DFT results

| Compound | Functional | Valence band discontinuity ΔE_v (positive if higher in CdSnP2) [eV] | Conduction band discontinuity ΔE_c (positive if higher in CdSnP2) [eV] |
|---|---|---|---|
| film of tetragonal CdSnP2(100) on orthorhombic Sr3Sn2O7(100) | r²SCAN+rVV10 with HSE06 band edges | 3.24 | 0.31 |